{"formula": "La2AsS", "sg": "P4/mmm", "xc": "r2SCAN+rVV10", "unit cell volume (4 atoms) [Å³]": 109.5}
{"formula": "Al2K2SSe3", "sg": "P3m1", "xc": "PET-OMAD-S+D3(BJ) (machine-learned potential)", "unit cell volume [Å³]": 205.9, "number of formula units Z": 1, "volume per atom [Å³]": 25.74}
{"formula": "MnMgF6", "sg": "P312", "xc": "WC", "unit-cell volume (8 atoms) [Å³]": 89.63, "volume per atom [Å³]": 11.20}
{"formula": "tetragonal barium peroxide", "xc": "r2SCAN", "unit cell volume [Å³]": 99.55, "number of atoms in the cell": 6}
{"formula": "strontium magnesium tungstate (Sr2MgWO6)", "sg": "P4/mcc", "xc": "PBEsol", "volume of the unit cell (20 atoms) [Å³]": 249.0}
{"formula": "Cu2Zn2S3", "sg": "P-6m2", "xc": "r2SCAN", "cell volume (Z = 1) [Å³]": 135.9}
{"formula": "ZnCa4O5", "sg": "I4/mmm", "xc": "MACE-MPA-0 (machine-learned potential)", "cell volume V (Z = 2) [Å³]": 267.9}
{"formula": "YLaGeI2", "sg": "R3m", "xc": "BEEF-vdW", "conventional cell volume (hexagonal axes) [Å³]": 560.1, "number of formula units Z": 3}
{"formula": "Sc2TiRu3Si3", "sg": "Amm2", "xc": "PBEsol", "unit cell volume (Z = 2) [Å³]": 263.7}
{"formula": "MnCaBaS3", "sg": "Pnma", "xc": "r2SCAN", "cell volume V [Å³]": 587.0, "number of formula units Z": 4, "volume per atom [Å³]": 24.46}
{"formula": "Al3GaZn2O8", "sg": "R-3m", "xc": "SevenNet-0 (machine-learned potential)", "unit cell volume (hexagonal axes) [Å³]": 420.7, "number of formula units Z": 3}
{"formula": "VCr3Cl8", "sg": "C2/m", "xc": "r2SCAN+rVV10", "unit cell volume [Å³]": 528.0, "number of atoms in the cell": 24, "volume per atom [Å³]": 22.00}